rhombohedral Zr2NS (R-3m) was studied in SevenNet-0 (machine-learned potential), where its volume of the conventional unit cell (hexagonal axes, Z = 3) equals 184.2 Å³.
monoclinic Al4CaBaO8 (Pm) was studied in rigid-ion Morse (force field), where its unit cell volume equals 155.5 Å³ and its number of atoms in the cell equals 14.
Within DFT (r2SCAN), cotunnite-type thorium disulfide is found to have a unit cell volume of 271.6 Å³ and a number of formula units Z of 4.
monoclinic CdZn(SCN)4 (zinc cadmium thiocyanate) (C2) was studied in DFT (r2SCAN), where its unit cell volume equals 850.4 Å³, its number of atoms in the cell equals 28 and its volume per atom equals 30.37 Å³.
monoclinic IrMg3La (P21/m) was studied in DFT (r2SCAN), where its volume of the conventional unit cell (Z = 2) equals 233.5 Å³.
Within DFT (r2SCAN), cubic Rh7V (Fm-3m) is found to have a cell volume (Z = 4) of 434.5 Å³ and a volume per atom of 13.58 Å³.
monoclinic Cu5In3O4 (Cm) was studied in DFT (r2SCAN), where its unit-cell volume equals 379.7 Å³ and its number of formula units Z equals 2.
orthorhombic AlInPSb (P2221) was studied in DFT (r2SCAN), where its cell volume equals 218.0 Å³ and its number of atoms in the cell equals 8.